Compound	Space group	Case	Method	Result
rock-salt CaSe	Fm-3m	at 1.5 GPa	optB88-vdW	V/N 25.3 Å3/atom
CdSi4P4Cl2	P-3m1	-	r²SCAN+rVV10	calculated bandgap 0.57 eV